Calculated properties

formula, space group, theory, remark, total magnetic moment per formula unit [μB]
La2Co2PdP4, "P-4m2, tetragonal", r2SCAN, the magnetic order is undecided, 0.00
CeNiAs, "P63/mmc, hexagonal", PBEsol+SOC, -, 0.70
MgMn3Ni4, P4/mmm, r2SCAN, -, 14.73
Co3Si, "Pm-3m, cubic", PBEsol, -, 1.11